First-principles data

compound, space group, case, theory, remark, result
Fe11Ti5O24, #1, -, r2SCAN+U, -, atomic volume 10 Å³ per atom
BaYGaTaN3, Cmcm, -, r2SCAN, -, shear modulus of elasticity 50 GPa; Young's modulus of elasticity 129 GPa
CdBr3Cl2, P-1, -, r2SCAN+rVV10, -, formation energy per atom -0.6 eV/atom
ScRhCuAl, F-43m, -, r2SCAN, -, real relative permittivity (n² − k²) at 633 nm -3.7; imaginary part of the relative permittivity at 633 nm 8.1
"CsCl-type PrHg (100)/cubic CsPbBr3 (100) stack, coincidence cell 2", -, -, r2SCAN+rVV10 with HSE06 band edges, this method failed a lab check: a barrier's change between two metals on one substrate; 4f levels left out, Schottky barrier Φp 1.69 eV
MgV4O10, Pm, -, r2SCAN+U, -, bandgap pressure coefficient αP 11.8 meV/GPa; calculated band gap volume deformation potential -0.88 eV; calculated direct-gap volume deformation potential aV -0.73 eV; fractional change in magnetic moment per fractional change in volume 0.13; K 75.1 GPa
C4H6ClCuN10, P2/c, "(010) surface, ending in Cl over half a plane of H and 2 C, from the bulk band edges", r2SCAN+rVV10, -, E_vac − E_CBM 5.4 eV
CsRb2K2ReO6, #12, -, r2SCAN, -, electron density-of-states effective mass 2.1 m₀; conduction band effective density of states Nc at 300 K 7.8e+19 per cm³; gap to the next-higher conduction band 0.24 eV; hole effective mass mh* 6.2 m₀; mh* (DOS) 16 m₀; effective density of states in the valence band at 300 K 1.6e+21 per cm³